Computed values

Within r2SCAN, HfCoGe2 (hafnium cobalt germanide) (space group Pbam, #55) is found to have a conventional cell volume of 725.3 Å³ and a number of formula units Z of 12.